First-principles data

We ran PET-MAD-S 1.6+D3(BJ) (machine-learned potential) on Cd2 Mg3 S2 Se4 Zn1 in P1, triclinic and found that its volume of the unit cell (12 atoms) is 297.8 Å³ and its volume per atom is 24.82 Å³.
When Mg2InSbN4 in Pmn21 is calculated with r2SCAN, the volume of the unit cell is 222.7 Å³ and the number of formula units Z is 2.
We ran r2SCAN on Ag1 Na1 Te1 in F-43m, cubic (remark: doubtful) and found that its cell volume V is 325.3 Å³, its number of atoms in the cell is 12 and its volume per atom is 27.11 Å³.
When B1 LaN is calculated with LAK, the volume of the conventional unit cell is 153.5 Å³ and the number of atoms in the cell is 8.
When WIrCu in I4mm is calculated with AM05, the volume of the unit cell (Z = 2) is 82.62 Å³ and the volume per atom is 13.77 Å³.
When Au1 Cu1 Mg1 Sn1 in F-43m, cubic is calculated with r2SCAN+rVV10, the unit-cell volume (Z = 4) is 279.9 Å³.
When hcp Hf is calculated with revTPSS, the unit-cell volume (2 atoms) is 43.34 Å³ and the volume per atom is 21.67 Å³.
We ran r2SCAN on Ni2RhCu3 in P21/m and found that its unit cell volume is 140.5 Å³, its number of atoms in the cell is 12 and its volume per atom is 11.71 Å³.
We ran MACE-MPA-0 (machine-learned potential) on Au3 Cu3 Ni2 in P2/m, monoclinic and found that its unit cell volume is 114.0 Å³ and its number of formula units Z is 1.
When In6 N13 Zr9 in P-3m1, trigonal is calculated with PBEsol, the unit-cell volume is 419.7 Å³, the number of atoms in the cell is 28 and the volume per atom is 14.99 Å³.
When Nb1 V5 in P2/m, monoclinic is calculated with r2SCAN, the unit-cell volume (6 atoms) is 84.58 Å³.
We ran PBEsol on Ag3 Al1 in Pm-3m, cubic and found that its cell volume (4 atoms) is 64.84 Å³.
We ran HSE06 on Ge1 Ni4 Si1 in P4mm, tetragonal and found that its cell volume V is 69.49 Å³ and its number of formula units Z is 1.
We ran r2SCAN on Ga1 Pt1 Zn1 in F-43m, cubic and found that its unit cell volume is 206.6 Å³, its number of formula units Z is 4 and its volume per atom is 17.22 Å³.
We ran r2SCAN on Cu2 Na1 O3 in Cmmm, orthorhombic and found that its unit cell volume is 140.8 Å³ and its number of formula units Z is 2.
When Ge1 Ni3 Pd1 Si3 in Pm, monoclinic is calculated with MACE-MPA-0 (machine-learned potential), the conventional cell volume is 105.3 Å³ and the number of atoms in the cell is 8.
When Li2LuCl5 in I4/m is calculated with WC, the volume of the conventional unit cell is 361.1 Å³ and the number of atoms in the cell is 16.
When As4 B2 Ge1 O13 Si1 in P2₁, monoclinic is calculated with HSE06, the conventional cell volume (Z = 2) is 725.3 Å³.
We ran PET-OMAD-S (machine-learned potential) on Ge2 Hf1 N4 O2 Si1 in P1, triclinic and found that its cell volume V (Z = 1) is 147.1 Å³.
When half-Heusler ScPtSb in F-43m is calculated with r2SCAN, the cell volume V (Z = 4) is 256.7 Å³ and the volume per atom is 21.39 Å³.
We ran LDA on Ruddlesden-Popper Ba2SnO4 in I4/mmm and found that its volume of the unit cell is 220.9 Å³, its number of atoms in the cell is 14 and its volume per atom is 15.78 Å³.
We ran r2SCAN+rVV10 on Ga1 La1 Po2 in R-3m, rhombohedral and found that its conventional cell volume (hexagonal axes) is 429.6 Å³ and its number of formula units Z is 3.
When ordered CdSe₀.₅Te₀.₅ in P3m1, trigonal is calculated with PET-OMAD-S (machine-learned potential), the cell volume V (4 atoms) is 124.6 Å³.
When Ca1 Ge1 Zn1 in P4/nmm, tetragonal is calculated with SCAN+rVV10, the volume of the unit cell is 123.3 Å³ and the number of formula units Z is 2.